Computed values

When tetragonal Fe6La2SrSi6 in I4/mmm is calculated with r2SCAN, the DOS(E_F) is 0.48 per eV per atom.
We ran r2SCAN on orthorhombic Ga3MgBa in Cmcm and found that its DOS(E_F) is 0.45 per eV per atom.
We ran r2SCAN+rVV10 on monoclinic InAuSb2 in P2/m and found that its DOS(E_F) is 0.46 per eV per atom.
When orthorhombic Zn3Zr2Sc3 in Immm is calculated with r2SCAN, the DOS(E_F) is 0.67 per eV per atom.
When tetragonal Cu5MnGe2 in P4/mmm is calculated with r2SCAN, the DOS(E_F) is 0.29 per eV per atom.
When tetragonal Rh4Mg8Sr in I4/mmm is calculated with r2SCAN, the DOS(E_F) is 0.45 per eV per atom.
When orthorhombic Au6PtPd5 in Immm is calculated with r2SCAN, the DOS(E_F) is 0.48 per eV per atom.
We ran r2SCAN on orthorhombic Ga4Ag in Imma and found that its DOS(E_F) is 0.35 per eV per atom.
When monoclinic Hf5Sb in C2/m is calculated with r2SCAN, the DOS(E_F) is 0.75 per eV per atom.
We ran r2SCAN on BaMgZn2Ga2 in P-3m1 and found that its DOS(E_F) is 0.42 per eV per atom.
When hexagonal Cu4Hf3Si2 in P-62m is calculated with r2SCAN, the DOS(E_F) is 0.33 per eV per atom.
We ran r2SCAN+rVV10 on MnTaTe5 in Cmcm and found that its DOS(E_F) is 0.20 per eV per atom.
When tetragonal Zn4Au5Mn in P4/mmm is calculated with r2SCAN, the DOS(E_F) is 0.28 per eV per atom.